First-principles data

| crystal | space group | system | theory | remark | result |
|---|---|---|---|---|---|
| cesium vanadium tungsten oxide (CsV2WO8) | P-3m1 | - | r²SCAN+U | - | abs(m_spin) on V (SOC) 0.18 μ_B; abs(m_spin) on W (SOC) 0.33 μ_B; total spin moment (SOC included) 0.99 μB per formula unit |
| Cu2ScInO4 | P-3m1 | Sc vacancy, in the growth that favours it most | r²SCAN with HSE06 band edges | further charges may be stable | ΔHf (EF = E_VBM + Eg/2) 3.96 eV |